First-principles data

Q: What does r2SCAN give for Rh2VSn(112) in I4/mmm, #139 (remark: on (112), with the saddle 0.21 eV below the gas)?
A: The activation barrier E_a for dissociative adsorption of H2O(g) calculated with the r2SCAN functional is 0.00 eV.

Task: estimate the r2SCAN result for NbRh4Ge(001) in P4/mmm, #123 (remark: on the second side of (001), O next to Ge, H to Rh).
Answer: activation barrier E_a for dissociative adsorption of H2O(g) calculated with the r2SCAN functional 0.58 eV, H2O dissociation barrier relative to the adsorbed molecule at the r2SCAN level 0.79 eV, H2O dissociation TS energy (r2SCAN) 0.58 eV and final-state energy for H2O dissociation onto adjacent sites (r2SCAN) -0.36 eV